Calculated properties

a hexagonal neodymium(0001)/tetragonal InGaP2(100) [zincblende (110)] stack was studied in r2SCAN+rVV10 (remark: this method failed a lab check: work of separation), where its ideal work of separation (W_sep) equals 2.29 J/m². Within r2SCAN+rVV10, a monoclinic gallium(III) selenide (010)/cubic silicon(110) stack is found to have an ideal work of separation (W_sep) of 1.77 J/m², a minimum atom–atom distance between film and substrate of 2.38 angstrom and an interface dipole potential of -0.781 eV. Within r2SCAN+rVV10, a cubic YNiBi(110)/cubic lanthanum hafnate (110) stack is found to have an ideal work of separation (W_sep) of 0.866 J/m², a minimum atom–atom distance between film and substrate of 1.95 angstrom and an interface dipole potential of 1.68 eV. a hexagonal indium nitride (0001)A/trigonal Li2CeN2(0001) stack was studied in r2SCAN+rVV10, where its ideal work of separation (W_sep) equals 2.60 J/m² and its minimum atom–atom distance between film and substrate equals 1.95 angstrom. a tetragonal zinc fluoride (101)/monoclinic ditellurium pentoxide (001) stack was studied in r2SCAN+rVV10, where its ideal work of separation (W_sep) equals 0.98 J/m², its minimum atom–atom distance between film and substrate equals 1.97 angstrom and its interface dipole potential equals 0.40 eV. Within r2SCAN+rVV10, a C40 tantalum digermanide (0001)/rhombohedral gallium oxide (0001) stack (remark: this method failed a lab check: work of separation) is found to have an ideal work of separation (W_sep) of 1.60 J/m². Within r2SCAN+rVV10, a L-Mg2NF(001)/tetragonal strontium hydride chloride (001) stack is found to have an ideal work of separation (W_sep) of 0.55 J/m², a minimum atom–atom distance between film and substrate of 2.84 angstrom and an interface dipole potential of -0.88 eV. a cubic zirconium nitride (100)/tetragonal zirconium monosulfide (001) stack was studied in r2SCAN+rVV10, where its ideal work of separation (W_sep) equals 1.04 J/m², its minimum atom–atom distance between film and substrate equals 2.77 angstrom and its contact potential difference Φ(ZrN) − Φ(ZrS) equals -1.28 eV.